Calculated properties

| crystal | space group | system | method | remark | result | observed |
|---|---|---|---|---|---|---|
| Rb2PbCeSe4 | P2/m | - | HSE06 hybrid DFT | - | calculated smallest direct gap 1.26 eV; calculated band gap with SOC 1.12 eV; calculated SOC-corrected minimum direct gap 1.16 eV | - |
| Zr3VTe8 | C2/m | - | r2SCAN + spin-orbit coupling | - | MAE density 0.0027 MJ/m³; magnetic polarization J (spin only) 0.05 T | - |
| Zn12Er | #139 | (110) facet, terminated by 2 Zn over 2 Zn and 2 Zn and, on the other side, terminated by 2 Zn over 2 Zn and ErZn2 | r2SCAN meta-GGA | - | mean surface energy γ 1.33 J/m²; isotropic part of the mean tensile surface stress 1.9 N/m | - |
| Al0.625Ga0.375As/GaP0.6875Sb0.3125 on AlAs(001) | - | - | HSE06 + spin-orbit coupling | - | conduction band discontinuity ΔE_c (positive if higher in GaP0.6875Sb0.3125) -0.00519 eV; valence band discontinuity ΔE_v (positive if higher in Al0.625Ga0.375As) -0.528 eV; calculated band gap E_g of Al0.625Ga0.375As 1.96 eV; calculated band gap E_g of GaP0.6875Sb0.3125 1.43 eV | - |
| NaH(100) (Fm-3m) covered by Ag2ZnSnS4(001) (I-42m) | - | - | r2SCAN+rVV10 | - | work of interfacial separation 0.77 J/m²; shortest film–substrate distance 1.74 angstrom; dipole potential step across the interface 1.50 eV | - |
| indium monoxide (InO) | #139 | interstitial H atom (H(i)), in the growth regime where the defect forms most readily | r2SCAN with HSE06 band edges | - | formation energy (charge +1, Fermi level at VBM) 0.27 eV; formation energy (charge 0, Fermi level at VBM) 1.88 eV; formation energy (charge -1, Fermi level at VBM) 4.07 eV | - |
| Co5AlCu | I4mm | - | SevenNet-0 (machine-learned potential) | - | second-order elastic constant C44 70.80 GPa; ν_VRH 0.355; v_L (polycrystal) 5.426 km/s; polycrystalline shear wave velocity 2.572 km/s; elastic-constant Debye temperature T_D 383.6 K | - |
| Pd3P | #62 | - | r2SCAN meta-GGA | - | shear elastic modulus 36.1 GPa; Young's modulus 101 GPa; Poisson's ratio ν 0.40; D_calc 9.92 g/cm3; bulk modulus under hydrostatic loading 160 GPa; universal elastic anisotropy (A_U) 1.4 | density = 10.275 g/cm³ (x-ray) |
| Sb4P2TeS3 | #8 | - | r2SCAN+D3(BJ) | - | average volume per atom 25 A^3/atom | - |
| In2BaO4 | #11 | - | r2SCAN meta-GGA | - | shear elastic modulus 43.0 GPa; Young's modulus 114 GPa; Poisson's ratio ν 0.33; D_calc 6.50 g/cm3; bulk modulus under hydrostatic loading 110 GPa; universal elastic anisotropy (A_U) 0.93 | - |
| Au5Sb | #123 | - | r2SCAN meta-GGA | - | reflectance at 450 nm 61 %; reflectance at 550 nm 67 %; reflectance at 633 nm 70 %; reflectance at 650 nm 70 % | - |
| Hg2K3Cl2F5 | #139 | - | r2SCAN meta-GGA | - | number of electrons in occupied 2p states per F atom 5.8; occupied F 2p band centre relative to the VBM -2.84 eV | - |
| zinc sulfide (ZnS) | #216 | K hopping between interstitial positions, zinc-blende, q=+1 | r2SCAN meta-GGA | The lowest form's or the saddle's largest moves, in the smaller cell and then in HSE06, add up to over 0.8 Å, so HSE06's value is less sure | energy barrier for three-dimensional migration 0.28 eV | - |
| NpH2 | Fm-3m | (100) surface, ending in 2 H over Np and, on the other side, ending in Np over 2 H | r2SCAN meta-GGA | - | mean surface energy γ 1.54 J/m²; isotropic part of the mean tensile surface stress 1.5 N/m | - |
| Ga3Bi3La2O12 | #173 | - | HSE06 hybrid DFT | - | average volume per atom 17 A^3/atom | - |
| alpha-PbO2-type manganese(II) fluoride | - | - | r2SCAN+U | - | c-axis hole mass m_h,c 6.1 m₀; m_h* along a 13 m₀; hole effective mass along the b axis 15 m₀ | - |
| SnV6Ge | #200 | - | r2SCAN + spin-orbit coupling | - | V orbital moment for magnetization along the b axis -0.006 Bohr magnetons; orbital moment of V for c-axis magnetisation -0.005 Bohr magnetons | - |
| Pd2BaSb2 | #139 | - | HSE06 hybrid DFT | - | calculated electronic band gap 0.0 eV | - |
| PbAgLiCl6 | #163 | - | r2SCAN+rVV10 | - | occupied Cl 3p band centre relative to the VBM -2.30 eV | - |
| Ga2ScLa3 | #72 | - | r2SCAN meta-GGA | - | number of electrons in occupied 5d states per La atom 2.2; occupied La 5d band center relative to the Fermi level -1.36 eV; number of electrons in occupied 4f states per La atom 0.1; occupied La 4f band center relative to the Fermi level -0.85 eV; number of electrons in occupied 3d states per Sc atom 1.7; occupied Sc 3d band center relative to the Fermi level -1.09 eV | - |
| C16H16N2O2Pd | #14 | - | r2SCAN+rVV10 | - | number of electrons in occupied 2p states per N atom 3.4; occupied N 2p band centre relative to the VBM -5.63 eV; number of electrons in occupied 1s states per H atom 0.7; occupied H 1s band centre relative to the VBM -6.28 eV; number of electrons in occupied 4d states per Pd atom 8.6; occupied Pd 4d band centre relative to the VBM -2.16 eV | - |
| FeNb | #221 | - | r2SCAN meta-GGA | - | distance between the nearest niobium and iron atoms 2.67 angstrom | - |
| GaSbTe | Pnma | - | r2SCAN meta-GGA | - | D_calc 5.31 g/cm3; energy above the lowest-energy combination of other phases -9 meV/atom; cohesive energy per atom 2.86 eV per atom | - |
| CuBa2Si | #38 | - | r2SCAN meta-GGA | - | ⟨ε_2^inter⟩ (800–2500 nm) 10 | - |